Zr₆ZnO in P1̄, triclinic / r2SCAN meta-GGA / net magnetic moment: 0.00 μB/formula unit
Zn₂Ru₂O₅ in Pca2₁, orthorhombic / r2SCAN meta-GGA / total magnetic moment per formula unit: 0.00 μB
In32SiP31 in P-43m / r2SCAN+rVV10 / total spin moment per formula unit: 0.00 μB
AuAlSi2 in Imm2 / r2SCAN meta-GGA / net magnetic moment: 0.00 μB/formula unit
Sr₂CuO₂Br₂ in I4/mmm, tetragonal / PBE+D3 / total magnetic moment per formula unit: 0.00 μB
PbSnTeO₆ in P3̄1c, trigonal / r2SCAN meta-GGA / net moment: 0.00 μB/formula unit
Sr₇PbTa₃₂O₈₈ in P312, trigonal / r2SCAN meta-GGA / magnetic moment: 0.00 μB/formula unit
Na₂Au₃Sb₂ in R3̄m, rhombohedral / r2SCAN meta-GGA / net moment per formula unit: 0.00 μB
TiVO₄ in Pnc2, orthorhombic / DFT (PBEsol) / M_tot: 1.00 μB per formula unit
double perovskite Sc₂MnNiO₆ / PBE+U / magnetic moment: 5.0 μB per formula unit
Co7Au2 in P-31m / rMS-RPBEl (remark: another spin order may be lower) / net magnetic moment: 12.49 μB per formula unit
ZrMo₃Fe₃Sn₆ in Cmm2, orthorhombic / DFT (PBE) (remark: another spin order may be lower) / magnetic moment per formula unit: 7.62 μB
BaHg₃Tl in I4mm, tetragonal / r2SCAN meta-GGA / net moment per formula unit: 0.00 μB
NaLi₅MnCl₈ in Immm, orthorhombic / RPBE (remark: another spin order may be lower) / magnetic moment: 5.00 μB per formula unit
Fe₃Sn₄ in C2/m, monoclinic / r2SCAN meta-GGA / total magnetic moment: 0.00 μB per formula unit
VPd₆Ag in P4/mmm, tetragonal / r2SCAN meta-GGA / total spin moment: 0.00 μB/formula unit
Co₄Ga₃Ge in Im3̄m, cubic / r2SCAN meta-GGA (remark: the magnetic order is undecided) / total spin moment: 0.00 μB per formula unit
Cs₃GdP₂S₈ in P2₁, monoclinic / r2SCAN+rVV10 / total spin moment: 7.0 μB per formula unit
NiWF₆ in R3̄, rhombohedral / PBEsol0 / total magnetic moment per formula unit: 0.00 μB
EuTiCr₃As₅ in Cm, monoclinic / r2SCAN meta-GGA (remark: the magnetic order is undecided) / magnetic moment: 9.51 μB per formula unit
BaMnAs in P4/nmm / vdW-DF-C09 (remark: other calculations of this phase find no net moment) / magnetic moment: 1.88 μB/formula unit
Sr₂CoSbO₆ in I4/m, tetragonal / r2SCAN-L (remark: not the ground state) / net magnetic moment: 3.99 μB per formula unit
MgCdPo₂ in R3m, rhombohedral / r2SCAN+rVV10 / magnetic moment per formula unit: 0.00 μB
L21 ScAu₂In / r2SCAN meta-GGA / net moment: 0.00 μB/formula unit
FeCo₄Al₃ in P4/mmm, tetragonal / r2SCAN meta-GGA / total spin moment per formula unit: 5.45 μB
Zr4N5 in C2/m / DFT (PBEsol) / M_tot per f.u.: 0.00 μB
Li₉NS₃ in Pm3̄m, cubic / r2SCAN meta-GGA / magnetic moment: 0.00 μB per formula unit
TaRhPt2 in Pmmn / DFT (PBE) / magnetic moment: 0.00 μB/formula unit
alpha-ThC₂ / r2SCAN+rVV10 / net moment per formula unit: 0.00 μB
BaMg₂Sb₂ in P3̄m1, trigonal / r2SCAN meta-GGA / total spin moment per formula unit: 0.00 μB
Ba₂SrMnO₆ in Fm3̄m, cubic / r2SCAN meta-GGA (remark: another spin order may be lower) / M_tot: 1.0 μB per formula unit
In2MnHfTiS6 in C2 / DFT (PBEsol) (remark: another spin order may be lower) / net magnetic moment: 4.64 μB per formula unit